Calculated properties

Ba5Er2Al2ZrO13 (P63/mmc), (0001) surface, ending in BaO over Al, from the bulk band edges
functional: DFT (r2SCAN)
remark: 4f levels left out
surface electron affinity: 2.25 eV

Sr2ZnBiN (P21/m), (10-1) surface, ending in Bi over Sr, from the bulk band edges
functional: hybrid DFT (HSE06)
surface electron affinity: 2.77 eV

InScN2 (Pmc21), (010) surface, 18.3 Å film
functional: DFT (r2SCAN)
surface electron affinity: 3.84 eV

CsBi2Br7 (P-1), (011) surface, ending in 2 Br over CsBr, from the bulk band edges
functional: r2SCAN+rVV10
surface electron affinity: 3.66 eV